Simulation summary

- Al2Ti (space group Cmmm, no. 65): r2SCAN meta-GGA conventional cell volume 188.4 Å³, number of atoms in the cell 12, volume per atom 15.70 Å³
- Hf2NbO8Zr (space group Pmm2, no. 25): SevenNet-l3i5 (machine-learned potential) conventional cell volume 137.0 Å³, number of atoms in the cell 12
- Mg3N3P (space group P63/mmc, no. 194): OFR2 conventional cell volume (14 atoms) 181.0 Å³
- rutile (O2Ti): DFT-LDA conventional cell volume 60.35 Å³, number of formula units Z 2
- MoReSi (space group P-62m, no. 189): r2SCAN meta-GGA conventional cell volume (9 atoms) 126.7 Å³
- Ba3CaO8Pb2 (space group P-3m1, no. 164): MACE-MPA-0 (machine-learned potential) conventional cell volume 269.9 Å³, number of formula units Z 1, volume per atom 19.28 Å³
- CrTaO4 (space group Cmmm): r²SCAN+U conventional cell volume 130.3 Å³, number of atoms in the cell 12, volume per atom 10.86 Å³
- CdMgZn2 (space group I4/mmm, no. 139): DFT (PBEsol) conventional cell volume 138.6 Å³, number of atoms in the cell 8
- Mo3Ta2Ti (space group Cmm2, no. 35): r2SCAN meta-GGA conventional cell volume (Z = 2) 198.5 Å³
- CdS3Zn2 (space group P31m, no. 157): r2SCAN meta-GGA conventional cell volume (Z = 2) 256.8 Å³, volume per atom 21.40 Å³
- AsGeSb2Y4 (space group P2/m, no. 10): r²SCAN+rVV10 conventional cell volume 216.6 Å³, number of atoms in the cell 8
- BiSbSeTe2 (space group C2/m, no. 12): DFT-LDA conventional cell volume 613.6 Å³, number of formula units Z 4
- CsLuO7Ta2 (space group R3, no. 146): r2SCAN meta-GGA conventional cell volume (hexagonal axes, 33 atoms) 697.0 Å³
- Al3Ca3Ga (space group C2/m, no. 12): r2SCAN meta-GGA conventional cell volume 710.9 Å³, number of formula units Z 4, volume per atom 25.39 Å³
- NiSi2 (space group Fm-3m): DFT (PBE) conventional cell volume 161.9 Å³, number of atoms in the cell 12
- CdNa2Sn (space group F-43m, no. 216): r2SCAN meta-GGA conventional cell volume (Z = 4) 379.8 Å³
- EuIr2Si2 (space group I4/mmm, no. 139): PBE+D3 conventional cell volume (Z = 2) 166.7 Å³, volume per atom 16.67 Å³
- AsGa6N2P2Sb (space group P1, no. 1): HSE06 hybrid DFT conventional cell volume (12 atoms) 220.8 Å³
- Ge2SiSn (space group P3m1, no. 156): DFT (PBEsol) conventional cell volume 99.71 Å³, number of formula units Z 1
- GeSiW2 (space group P-6m2, no. 187): DFT (PBE) conventional cell volume 62.39 Å³, number of atoms in the cell 4, volume per atom 15.60 Å³
- Bi4CuTe7 (space group P-3m1, no. 164): r²SCAN+rVV10 conventional cell volume 385.4 Å³, number of atoms in the cell 12, volume per atom 32.12 Å³
- Hf2TiCN2 (space group P3m1): PET-OMAD-S (machine-learned potential) conventional cell volume (6 atoms) 65.95 Å³, volume per atom 10.99 Å³
- Ge2MoSi2W (space group P4/mmm, no. 123): DFT (PBEsol) conventional cell volume (6 atoms) 84.44 Å³
- Br5ClTi2 (space group Amm2, no. 38): rVV10 conventional cell volume 439.8 Å³, number of atoms in the cell 16